First-principles data

HfCo3B2 (P6/mmm) by DFT-r2SCAN → bandgap calculated with spin–orbit coupling (SOC) 0.00 eV